Computed values

We ran HSE06 on palladium magnesium nickel oxide (Pd2MgNiO4) (C2/m) and found that its total magnetic moment is 0.48 μB/formula unit.
We ran r2SCAN+rVV10 on gold scandium oxide (AuScO2) (R-3m) and found that its total magnetic moment is 0.00 μB/formula unit.
We ran r2SCAN on Sr3Sc4O9 (R3) and found that its total magnetic moment is 0.00 μB/formula unit.
When intermetallic AgIrCo2 (P4/mmm) is calculated with PBE (remark: another spin order may be lower), the total magnetic moment is 4.54 μB/formula unit.
When hafnium tantalum carbide (Hf4TaC5) (R-3m) is calculated with r2SCAN, the total magnetic moment is 0.00 μB/formula unit.
We ran PBEsol on intermetallic Fe5CoPdPt3 (Pmm2) (remark: another spin order may be lower) and found that its total magnetic moment is 16.98 μB/formula unit.
We ran r2SCAN on Np(P2S6)2 (I41/a) and found that its total magnetic moment is 3.00 μB/formula unit.
We ran r2SCAN+U on Li2CrNbV2O8 (C2/c) (remark: the magnetic order is undecided) and found that its total magnetic moment is 1.00 μB/formula unit.